Formula; Symmetry; Functional; Result
Ta2NbAu; No. 65; r2SCAN; "states at the Fermi level per eV per atom of its element (Ta 5d) 0.76; states at the Fermi level per eV per atom of its element (Nb 4d) 0.69; states at the Fermi level per eV per atom of its element (Au 5d) 0.11"
ZrN; No. 194; r2SCAN; "states at the Fermi level per eV per atom of its element (Zr 4d) 0.40; states at the Fermi level per eV per atom of its element (N 2p) 0.077"
LiPd5Tl2; No. 139; r2SCAN; "states at the Fermi level per eV per atom of its element (Pd 4d) 0.31; states at the Fermi level per eV per atom of its element (Tl 6s) 0.16; states at the Fermi level per eV per atom of its element (Tl 6p) 0.27"
Sr2MnInSe5; No. 36; r2SCAN+rVV10; "states at the Fermi level per eV per atom of its element (Sr 4d) 0.041; states at the Fermi level per eV per atom of its element (Mn 3d) 0.41; states at the Fermi level per eV per atom of its element (In 5s) 0.002; states at the Fermi level per eV per atom of its element (In 5p) 0.014; states at the Fermi level per eV per atom of its element (Se 4p) 0.34"
YMo2Fe10; No. 71; r2SCAN; "states at the Fermi level per eV per atom of its element (Y 4d) 0.36; states at the Fermi level per eV per atom of its element (Mo 4d) 0.64; states at the Fermi level per eV per atom of its element (Fe 3d) 0.47"
Y2Sc6O; I4/mmm; r2SCAN; "states at the Fermi level per eV per atom of its element (Y 4d) 0.99; states at the Fermi level per eV per atom of its element (Sc 3d) 1.24; states at the Fermi level per eV per atom of its element (O 2p) 0.025"
La2Ni3PdSn4; P-4m2; r2SCAN; "states at the Fermi level per eV per atom of its element (La 5d) 0.77; states at the Fermi level per eV per atom of its element (La 4f) 0.091; states at the Fermi level per eV per atom of its element (Ni 3d) 0.61; states at the Fermi level per eV per atom of its element (Pd 4d) 0.29; states at the Fermi level per eV per atom of its element (Sn 5s) 0.041; states at the Fermi level per eV per atom of its element (Sn 5p) 0.40"
Nb3Mo4; R-3; r2SCAN; "states at the Fermi level per eV per atom of its element (Nb 4d) 0.36; states at the Fermi level per eV per atom of its element (Mo 4d) 0.50"